Q: What does r2SCAN shifted to the HSE06 gap give for tetragonal Cu2GaAlSe4 (I-4, no. 82)?
A: The refractive index for 589 nm light polarised normal to the c axis is 3.02 and the refractive index at 589 nm for light polarized along c is 2.98.

Task: estimate the r2SCAN+rVV10 shifted to the HSE06 gap result for triclinic C14H17NO (P-1, no. 2).
Answer: n(589 nm) at 23° from the b axis 1.63, refractive index at 14° from [001] at a wavelength of 589 nm 1.87 and refractive index at 589 nm in a direction 28° from the a axis 2.01